First-principles data

| Compound | Symmetry | Theory | Remark | Result |
|---|---|---|---|---|
| LaPtGe | P-62m | r2SCAN | - | cell volume 400.7 Å³; number of atoms in the cell 18 |
| B24Ba70K3O72P23 | P-3 | r2SCAN | - | cell volume (Z = 1) 4349 Å³ |
| Ga3ScY | Cmcm | r2SCAN | - | cell volume (20 atoms) 411.0 Å³ |
| TaNb2P3 | Cm | MACE-MPA-0+D3(BJ) (machine-learned potential) | - | cell volume 361.3 Å³; number of atoms in the cell 24; volume per atom 15.06 Å³ |
| AlAs4BGa2 | P3m1 | PBEsol | - | cell volume 163.1 Å³; number of atoms in the cell 8 |
| AgNi2Sc3 | P4/mmm | PET-OMAD-S (machine-learned potential) | - | cell volume (Z = 1) 99.25 Å³ |
| BBaClO2 | P21 | optB86b-vdW | - | cell volume 187.3 Å³; number of atoms in the cell 10; volume per atom 18.73 Å³ |
| O4SiSn | Cmmm | PET-OMAD-S+D3(BJ) (machine-learned potential) | - | cell volume (12 atoms) 117.7 Å³ |
| Ba3Nb2O9 | Cm | r2SCAN | - | cell volume (28 atoms) 452.2 Å³ |
| SrTe2Zn | Pmn21 | r2SCAN | - | cell volume (Z = 20) 2665 Å³ |
| MnFeCo6 | P4/mmm | PBEsol | doubtful | cell volume (Z = 1) 83.21 Å³; volume per atom 10.40 Å³ |
| zinc-blende aluminum phosphide | - | GFN1-xTB (tight binding) | - | cell volume (Z = 4) 172.0 Å³ |
| LaMg2Zn2 | I4/mmm | SevenNet-l3i5 (machine-learned potential) | - | cell volume 229.5 Å³; number of formula units Z 2 |
| CaGe6Mg8Sr | I4/mmm | PBEsol | - | cell volume 706.0 Å³; number of formula units Z 2; volume per atom 22.06 Å³ |
| rubidium metaarsenite | Pbcm | PBEsol | - | cell volume (Z = 4) 315.7 Å³ |
| dolomite-type B2CaO6Sn | - | HSE06 | - | cell volume (hexagonal axes, Z = 3) 331.5 Å³ |
| CdHg3Se2Te2 | C2 | r2SCAN | - | cell volume 516.6 Å³; number of atoms in the cell 16 |
| GeIn4STe6 | P-3m1 | LDA | - | cell volume (Z = 1) 333.3 Å³ |
| AgSY3 | Pnma | r²SCAN+rVV10 | - | cell volume (20 atoms) 505.0 Å³; volume per atom 25.25 Å³ |
| potassium hexafluoroiodate | R-3 | r2SCAN | - | cell volume (hexagonal axes, Z = 3) 374.6 Å³ |
| Cu2BeSiS4 | I-4 | r²SCAN+rVV10 | - | cell volume 262.4 Å³; number of atoms in the cell 16 |
| CaIn2Te4U | P2/m | r²SCAN+rVV10 | - | cell volume 269.7 Å³; number of atoms in the cell 8 |
| CMoNNb | C2/m | r2SCAN | - | cell volume (16 atoms) 173.5 Å³ |
| N3Sc2Y | Immm | SevenNet-l3i5 (machine-learned potential) | - | cell volume (12 atoms) 152.4 Å³ |
| bismuth vanadate | Cmcm | PBEsol | - | cell volume (24 atoms) 384.4 Å³ |
| XeF2 | I4/mmm | r²SCAN+rVV10 | - | cell volume 120.9 Å³; number of atoms in the cell 6 |
| As3BiSiSnZn2 | P1 | HSE06 | - | cell volume 204.4 Å³; number of formula units Z 1 |
| CO4Si | Cmmm | PBE | doubtful: it relaxed to a cell whose proportions differ from the given one's by over 8% | cell volume (Z = 2) 101.5 Å³ |
| Ca6Ni3PdRh2 | Immm | LDA | - | cell volume (Z = 2) 432.9 Å³ |
| Ga2SSi | I-42d | vdW-DF2 | - | cell volume 393.6 Å³; number of atoms in the cell 16 |
| MgHgSi2As4 | I-4 | r2SCAN | - | cell volume 378.7 Å³; number of formula units Z 2 |
| IrGe | Pnma | r2SCAN | - | cell volume (Z = 4) 125.2 Å³ |